DFT-PBEsol gives osbornite (titanium nitride) (under uniaxial strain of +1.6% in the [111] direction) (remark: without LO-TO splitting) a highest zone-center phonon of 529 cm-1.

DFT-r2SCAN predicts that LuPtSn [P-62m] has a density of states within about 0.4 eV of the Fermi level of 0.311 states/eV per atom.